{"compound": "Nb19Ge5", "space_group": "No. 47", "method": "r2SCAN, harmonic, at constant volume", "harmonic vibrational heat capacity at 298 K calculated with r2SCAN [J/(mol K)]": 569}
{"compound": "RbK5Si6B18", "space_group": "P3m1", "method": "r2SCAN, harmonic, at constant volume", "harmonic vibrational heat capacity at 298 K calculated with r2SCAN [J/(mol K)]": 480}
{"compound": "Cu2AgPS4", "space_group": "No. 121", "method": "r2SCAN, harmonic, at constant volume", "harmonic vibrational heat capacity at 298 K calculated with r2SCAN [J/(mol K)]": 177.6}
{"compound": "CuHgTeI", "space_group": "Pna21", "system": "element: Cu", "method": "r2SCAN, harmonic, at constant volume", "harmonic vibrational heat capacity at 298 K calculated with r2SCAN [J/(mol K)]": 97.6}